Simulation summary

| compound | symmetry | method | electron effective mass mn* (density of states) [m₀] | effective density of states in the conduction band at 300 K [cm^-3] | energy offset of the second conduction band from the first [eV] | mh* [m₀] | mdh* [m₀] | 300 K effective density of valence-band states NV [cm^-3] |
|---|---|---|---|---|---|---|---|---|
| orthorhombic BaCaZnAs2 | Cmc2_1, No. 36 | r2SCAN+rVV10 | 0.45 | 7.5e+18 | 1.09 | 0.49 | 0.83 | 1.9e+19 |
| AuPaCl6 | P-1 | r2SCAN+rVV10 | 25 | 3.2e+21 | 0.20 | 3.5 | 6.3 | 3.9e+20 |